Calculated properties

iodide sodalite (Al3INa4O12Si3) was studied in DFT (r2SCAN) (remark: signs depend on the cell's orientation), where its second-order non-linear optical coefficient d14 equals 0.38 pm/V.

Within DFT (r2SCAN), MgSSeZn (space group P3m1) (remark: signs depend on the cell's orientation) is found to have a second-order non-linear optical coefficient d22 of -5.63 pm/V, a second-order non-linear optical coefficient d33 of 3.81 pm/V and a second-order non-linear optical coefficient d31 of -3.14 pm/V.

Within DFT (r2SCAN), AgAlGeTe4 (space group I-4) (remark: signs depend on the cell's orientation) is found to have a second-order non-linear optical coefficient d14 of 182 pm/V and a second-order non-linear optical coefficient d31 of -71.9 pm/V.

Within DFT (r2SCAN), W3Te2Se4 (space group P-6m2) (remark: signs depend on the cell's orientation) is found to have a second-order non-linear optical coefficient d22 of 17.8 pm/V.

MoS8W3 (space group P-6m2) was studied in DFT (r2SCAN) (remark: signs depend on the cell's orientation), where its second-order non-linear optical coefficient d22 equals 5.02 pm/V.

ZnAl2Se3S (space group P1) was studied in DFT (r2SCAN) (remark: signs depend on the cell's orientation), where its second-order non-linear optical coefficient d14 equals -12.2 pm/V, its second-order non-linear optical coefficient d31 equals 1.70 pm/V, its second-order non-linear optical coefficient d23 equals -1.31 pm/V, its second-order non-linear optical coefficient d32 equals -1.04 pm/V, its second-order non-linear optical coefficient d33 equals -0.97 pm/V and its second-order non-linear optical coefficient d22 equals -0.78 pm/V.

Within DFT (r2SCAN), AlPS4 (space group I-4) (remark: signs depend on the cell's orientation) is found to have a second-order non-linear optical coefficient d14 of -13.0 pm/V and a second-order non-linear optical coefficient d31 of -2.55 pm/V.

Be2SSe (space group P-4m2) was studied in DFT (r2SCAN) (remark: signs depend on the cell's orientation), where its second-order non-linear optical coefficient d31 equals 3.15 pm/V.

Within DFT (r2SCAN), BaSrMgSi2O7 (space group P21) (remark: signs depend on the cell's orientation) is found to have a second-order non-linear optical coefficient d22 of -0.26 pm/V, a second-order non-linear optical coefficient d23 of 0.23 pm/V, a second-order non-linear optical coefficient d16 of -0.10 pm/V and a second-order non-linear optical coefficient d14 of -0.09 pm/V.

Within DFT (r2SCAN), Mg2(AsO4)F (space group Cc) (remark: signs depend on the cell's orientation) is found to have a second-order non-linear optical coefficient d11 of 0.28 pm/V, a second-order non-linear optical coefficient d12 of 0.15 pm/V, a second-order non-linear optical coefficient d31 of -0.11 pm/V, a second-order non-linear optical coefficient d33 of 0.06 pm/V, a second-order non-linear optical coefficient d13 of -0.02 pm/V and a second-order non-linear optical coefficient d32 of 0.01 pm/V.

Within DFT (r2SCAN), LaNO2Ti (space group I212121) (remark: signs depend on the cell's orientation) is found to have a second-order non-linear optical coefficient d14 of 9.17 pm/V.

CuAu-ordered InGaP2 (space group P-4m2) was studied in DFT (r2SCAN) (remark: signs depend on the cell's orientation), where its second-order non-linear optical coefficient d31 equals -57.5 pm/V.